DFT results

Task: estimate the r2SCAN with HSE06 band edges result for Pm<sub>Bi</sub> in low-temperature monoclinic bismuth orthophosphate (under the most favorable growth conditions for the defect).
Answer: E<sub>f</sub>(q = 0, E<sub>F</sub> = E<sub>VBM</sub>) 0.02 eV

Q: What does r2SCAN with HSE06 band edges give for Hf<sub>La</sub> in hexagonal lanthanum(III) oxide (under the most favorable growth conditions for the defect)?
A: The E<sub>f</sub>(q = +1, E<sub>F</sub> = E<sub>VBM</sub>) is -3.16 eV.